DFT results

- Y2PdGa in No. 38: DFT-r2SCAN convex hull distance ΔE_hull 46 meV/atom, atomization energy per atom 4.59 eV per atom, DOS at EF 0.67 per eV per atom, Sommerfeld constant without mass enhancement 6.28 mJ/(mol K²), crystallographic density Dx 6.37 g/cm³
- ScHf3Pt12 in P4/mmm: DFT-r2SCAN convex hull distance ΔE_hull 0.0 meV/atom, atomization energy per atom 6.86 eV per atom, DOS at EF 0.27 per eV per atom, Sommerfeld constant without mass enhancement 10.2 mJ/(mol K²), crystallographic density Dx 18.96 g/cm³, formation enthalpy with spin-orbit coupling -1.126 eV per atom
- Y8In in No. 139: DFT-r2SCAN convex hull distance ΔE_hull 96 meV/atom, atomization energy per atom 4.00 eV per atom, DOS at EF 0.84 per eV per atom, Sommerfeld constant without mass enhancement 17.91 mJ/(mol K²), crystallographic density Dx 4.78 g/cm³
- LiRu2(P2O7)2 in No. 2: DFT-r2SCAN convex hull distance ΔE_hull 8 meV/atom, atomization energy per atom 5.22 eV per atom, DOS at EF 0.17 per eV per atom, Sommerfeld constant without mass enhancement 8.2 mJ/(mol K²), crystallographic density Dx 3.66 g/cm³
- Sr3Ni2In3 in No. 63: DFT-r2SCAN convex hull distance ΔE_hull 89 meV/atom, atomization energy per atom 3.07 eV per atom, DOS at EF 0.52 per eV per atom, Sommerfeld constant without mass enhancement 9.84 mJ/(mol K²), crystallographic density Dx 5.59 g/cm³
- SrAg2In in P63/mmc: DFT-r2SCAN convex hull distance ΔE_hull 55 meV/atom, atomization energy per atom 2.79 eV per atom, DOS at EF 0.43 per eV per atom, Sommerfeld constant without mass enhancement 4.04 mJ/(mol K²), crystallographic density Dx 6.65 g/cm³
- CoNi3Ge4 in No. 6: DFT-r2SCAN convex hull distance ΔE_hull 0.0 meV/atom, atomization energy per atom 4.50 eV per atom, DOS at EF 0.31 per eV per atom, Sommerfeld constant without mass enhancement 5.76 mJ/(mol K²), crystallographic density Dx 8.29 g/cm³
- LaCoSb3 in No. 57: DFT-r2SCAN convex hull distance ΔE_hull 59 meV/atom, atomization energy per atom 3.89 eV per atom, DOS at EF 0.40 per eV per atom, Sommerfeld constant without mass enhancement 4.70 mJ/(mol K²), crystallographic density Dx 7.56 g/cm³, formation enthalpy with spin-orbit coupling -0.630 eV per atom
- Ba3BiPd2O9 in No. 15: DFT-r2SCAN convex hull distance ΔE_hull 27 meV/atom, atomization energy per atom 4.56 eV per atom, DOS at EF 0.28 per eV per atom, Sommerfeld constant without mass enhancement 10.1 mJ/(mol K²), crystallographic density Dx 7.36 g/cm³, formation enthalpy with spin-orbit coupling -1.717 eV per atom
- V4CSe5 in No. 12: DFT-r2SCAN convex hull distance ΔE_hull 181 meV/atom, atomization energy per atom 4.66 eV per atom, DOS at EF 0.25 per eV per atom, Sommerfeld constant without mass enhancement 5.9 mJ/(mol K²), crystallographic density Dx 5.66 g/cm³
- SrSnSe2F in No. 129: DFT-r2SCAN convex hull distance ΔE_hull 44 meV/atom, atomization energy per atom 4.13 eV per atom, DOS at EF 0.14 per eV per atom, Sommerfeld constant without mass enhancement 1.65 mJ/(mol K²), crystallographic density Dx 5.26 g/cm³, formation enthalpy with spin-orbit coupling -1.927 eV per atom
- La4CuAu in Pnma: DFT-r2SCAN convex hull distance ΔE_hull 65 meV/atom, atomization energy per atom 4.15 eV per atom, DOS at EF 1.00 per eV per atom, Sommerfeld constant without mass enhancement 14.22 mJ/(mol K²), crystallographic density Dx 7.73 g/cm³, formation enthalpy with spin-orbit coupling -0.317 eV per atom
- RuRhAlGe in No. 216: DFT-r2SCAN convex hull distance ΔE_hull 99 meV/atom, atomization energy per atom 5.43 eV per atom, DOS at EF 0.27 per eV per atom, Sommerfeld constant without mass enhancement 2.52 mJ/(mol K²), crystallographic density Dx 9.40 g/cm³
- Y2IrZn in No. 225: DFT-r2SCAN convex hull distance ΔE_hull 40 meV/atom, atomization energy per atom 4.87 eV per atom, DOS at EF 0.50 per eV per atom, Sommerfeld constant without mass enhancement 4.76 mJ/(mol K²), crystallographic density Dx 8.64 g/cm³, formation enthalpy with spin-orbit coupling -0.657 eV per atom
- LaMg3Co8 in No. 160: DFT-r2SCAN convex hull distance ΔE_hull 106 meV/atom, atomization energy per atom 3.85 eV per atom, DOS at EF 0.80 per eV per atom, Sommerfeld constant without mass enhancement 22.6 mJ/(mol K²), crystallographic density Dx 6.58 g/cm³
- YMg7 in I4/mmm: DFT-r2SCAN convex hull distance ΔE_hull 10 meV/atom, atomization energy per atom 2.05 eV per atom, DOS at EF 0.48 per eV per atom, Sommerfeld constant without mass enhancement 9.04 mJ/(mol K²), crystallographic density Dx 2.24 g/cm³
- Ti2NiIr in No. 69: DFT-r2SCAN convex hull distance ΔE_hull 48 meV/atom, atomization energy per atom 5.95 eV per atom, DOS at EF 0.93 per eV per atom, Sommerfeld constant without mass enhancement 8.72 mJ/(mol K²), crystallographic density Dx 10.06 g/cm³, formation enthalpy with spin-orbit coupling -0.662 eV per atom
- VRhIr in Cmcm: DFT-r2SCAN convex hull distance ΔE_hull 65 meV/atom, atomization energy per atom 6.19 eV per atom, DOS at EF 0.72 per eV per atom, Sommerfeld constant without mass enhancement 5.10 mJ/(mol K²), crystallographic density Dx 14.06 g/cm³, formation enthalpy with spin-orbit coupling -0.450 eV per atom
- Sc8ZrN6 in No. 148: DFT-r2SCAN convex hull distance ΔE_hull 30 meV/atom, atomization energy per atom 6.18 eV per atom, DOS at EF 0.33 per eV per atom, Sommerfeld constant without mass enhancement 11.6 mJ/(mol K²), crystallographic density Dx 4.16 g/cm³
- Mg2Rh5BeB2 in No. 127: DFT-r2SCAN convex hull distance ΔE_hull 0.0 meV/atom, atomization energy per atom 5.32 eV per atom, DOS at EF 0.28 per eV per atom, Sommerfeld constant without mass enhancement 6.7 mJ/(mol K²), crystallographic density Dx 8.23 g/cm³
- LaRhSi in No. 129: DFT-r2SCAN convex hull distance ΔE_hull 51 meV/atom, atomization energy per atom 5.68 eV per atom, DOS at EF 0.16 per eV per atom, Sommerfeld constant without mass enhancement 1.11 mJ/(mol K²), crystallographic density Dx 6.77 g/cm³
- Ti2Rh3Zn in No. 164: DFT-r2SCAN convex hull distance ΔE_hull 16 meV/atom, atomization energy per atom 5.35 eV per atom, DOS at EF 0.84 per eV per atom, Sommerfeld constant without mass enhancement 11.82 mJ/(mol K²), crystallographic density Dx 9.17 g/cm³
- Sr3Mg4Au4 in No. 71: DFT-r2SCAN convex hull distance ΔE_hull 3 meV/atom, atomization energy per atom 3.00 eV per atom, DOS at EF 0.42 per eV per atom, Sommerfeld constant without mass enhancement 11.0 mJ/(mol K²), crystallographic density Dx 6.93 g/cm³, formation enthalpy with spin-orbit coupling -0.655 eV per atom
- Sr3Al2SnSi in No. 44: DFT-r2SCAN convex hull distance ΔE_hull 15 meV/atom, atomization energy per atom 3.46 eV per atom, DOS at EF 0.28 per eV per atom, Sommerfeld constant without mass enhancement 4.69 mJ/(mol K²), crystallographic density Dx 3.67 g/cm³, formation enthalpy with spin-orbit coupling -0.536 eV per atom